Computed values

crystal, symmetry, theory, result
LuAu2, #139, r2SCAN meta-GGA, square root of the c-axis mean-square displacement (MSD) of Lu at 298 K 0.075 Å; rms thermal displacement of Lu atoms normal to the c axis at 298 K 0.076 Å; square root of the c-axis mean-square displacement (MSD) of Au at 298 K 0.078 Å; rms thermal displacement of Au atoms normal to the c axis at 298 K 0.096 Å
YIn3Se4, #166, r2SCAN+rVV10, square root of the c-axis mean-square displacement (MSD) of Y at 298 K 0.123 Å; rms thermal displacement of Y atoms normal to the c axis at 298 K 0.083 Å; square root of the c-axis mean-square displacement (MSD) of In at 298 K 0.191 Å; rms thermal displacement of In atoms normal to the c axis at 298 K 0.146 Å; square root of the c-axis mean-square displacement (MSD) of Se at 298 K 0.143 Å; rms thermal displacement of Se atoms normal to the c axis at 298 K 0.108 Å
SrCaGaGeN, #11, r2SCAN meta-GGA, rms displacement of N along the a axis at 298 K 0.083 Å; rms vibrational amplitude of N in the b direction at 298 K 0.101 Å; square root of the c-axis mean-square displacement (MSD) of N at 298 K 0.108 Å
BaGa2Se4, Cccm, r2SCAN+rVV10, rms displacement of Ba along the a axis at 298 K 0.141 Å; rms vibrational amplitude of Ba in the b direction at 298 K 0.108 Å; square root of the c-axis mean-square displacement (MSD) of Ba at 298 K 0.110 Å; rms displacement of Ga along the a axis at 298 K 0.091 Å; rms vibrational amplitude of Ga in the b direction at 298 K 0.118 Å; square root of the c-axis mean-square displacement (MSD) of Ga at 298 K 0.122 Å
BaPd2O3, #141, r2SCAN meta-GGA, square root of the c-axis mean-square displacement (MSD) of Ba at 298 K 0.086 Å; rms thermal displacement of Ba atoms normal to the c axis at 298 K 0.119 Å; square root of the c-axis mean-square displacement (MSD) of Pd at 298 K 0.068 Å; rms thermal displacement of Pd atoms normal to the c axis at 298 K 0.079 Å; square root of the c-axis mean-square displacement (MSD) of O at 298 K 0.077 Å; rms thermal displacement of O atoms normal to the c axis at 298 K 0.118 Å
MnCrF4, #14, r2SCAN+U, rms displacement of F along the a axis at 298 K 0.124 Å; rms vibrational amplitude of F in the b direction at 298 K 0.136 Å; square root of the c-axis mean-square displacement (MSD) of F at 298 K 0.133 Å
Tl2HfSe3, #11, r2SCAN+rVV10, rms displacement of Se along the a axis at 298 K 0.112 Å; rms vibrational amplitude of Se in the b direction at 298 K 0.102 Å; square root of the c-axis mean-square displacement (MSD) of Se at 298 K 0.120 Å
InBr3 (indium(III) bromide), #12, r2SCAN+rVV10, rms displacement of In along the a axis at 298 K 0.129 Å; rms vibrational amplitude of In in the b direction at 298 K 0.130 Å; square root of the c-axis mean-square displacement (MSD) of In at 298 K 0.167 Å; rms displacement of Br along the a axis at 298 K 0.150 Å; rms vibrational amplitude of Br in the b direction at 298 K 0.150 Å; square root of the c-axis mean-square displacement (MSD) of Br at 298 K 0.167 Å
CsAlF4·2H2O, C2/c, r2SCAN meta-GGA, rms displacement of Cs along the a axis at 298 K 0.150 Å; rms vibrational amplitude of Cs in the b direction at 298 K 0.135 Å; square root of the c-axis mean-square displacement (MSD) of Cs at 298 K 0.155 Å; rms displacement of Al along the a axis at 298 K 0.097 Å; rms vibrational amplitude of Al in the b direction at 298 K 0.124 Å; square root of the c-axis mean-square displacement (MSD) of Al at 298 K 0.107 Å
chalcopyrite NaPN2, I-42d, r2SCAN meta-GGA, square root of the c-axis mean-square displacement (MSD) of Na at 298 K 0.136 Å; rms thermal displacement of Na atoms normal to the c axis at 298 K 0.086 Å; square root of the c-axis mean-square displacement (MSD) of P at 298 K 0.055 Å; rms thermal displacement of P atoms normal to the c axis at 298 K 0.053 Å; square root of the c-axis mean-square displacement (MSD) of N at 298 K 0.080 Å; rms thermal displacement of N atoms normal to the c axis at 298 K 0.067 Å
EuSnSbO6, #149, r2SCAN meta-GGA, square root of the c-axis mean-square displacement (MSD) of Eu at 298 K 0.066 Å; rms thermal displacement of Eu atoms normal to the c axis at 298 K 0.075 Å; square root of the c-axis mean-square displacement (MSD) of Sn at 298 K 0.076 Å; rms thermal displacement of Sn atoms normal to the c axis at 298 K 0.059 Å; square root of the c-axis mean-square displacement (MSD) of Sb at 298 K 0.070 Å; rms thermal displacement of Sb atoms normal to the c axis at 298 K 0.058 Å
MgVF4, Cmmm, r2SCAN+U, rms displacement of F along the a axis at 298 K 0.100 Å; rms vibrational amplitude of F in the b direction at 298 K 0.113 Å; square root of the c-axis mean-square displacement (MSD) of F at 298 K 0.088 Å
Ba2CaIn2As4, #12, r2SCAN+rVV10, rms displacement of Ba along the a axis at 298 K 0.113 Å; rms vibrational amplitude of Ba in the b direction at 298 K 0.113 Å; square root of the c-axis mean-square displacement (MSD) of Ba at 298 K 0.114 Å; rms displacement of Ca along the a axis at 298 K 0.120 Å; rms vibrational amplitude of Ca in the b direction at 298 K 0.100 Å; square root of the c-axis mean-square displacement (MSD) of Ca at 298 K 0.105 Å
Bi2FeSnO6, #14, r2SCAN+U, rms displacement of Bi along the a axis at 298 K 0.077 Å; rms vibrational amplitude of Bi in the b direction at 298 K 0.079 Å; square root of the c-axis mean-square displacement (MSD) of Bi at 298 K 0.092 Å; rms displacement of Fe along the a axis at 298 K 0.084 Å; rms vibrational amplitude of Fe in the b direction at 298 K 0.084 Å; square root of the c-axis mean-square displacement (MSD) of Fe at 298 K 0.084 Å
CaSO4·2H2O, C2/c, r2SCAN+rVV10, rms displacement of S along the a axis at 298 K 0.080 Å; rms vibrational amplitude of S in the b direction at 298 K 0.097 Å; square root of the c-axis mean-square displacement (MSD) of S at 298 K 0.091 Å; rms displacement of O along the a axis at 298 K 0.137 Å; rms vibrational amplitude of O in the b direction at 298 K 0.128 Å; square root of the c-axis mean-square displacement (MSD) of O at 298 K 0.126 Å
Al2AsP, #122, r2SCAN meta-GGA, square root of the c-axis mean-square displacement (MSD) of Al at 298 K 0.087 Å; rms thermal displacement of Al atoms normal to the c axis at 298 K 0.087 Å; square root of the c-axis mean-square displacement (MSD) of As at 298 K 0.081 Å; rms thermal displacement of As atoms normal to the c axis at 298 K 0.081 Å; square root of the c-axis mean-square displacement (MSD) of P at 298 K 0.081 Å; rms thermal displacement of P atoms normal to the c axis at 298 K 0.082 Å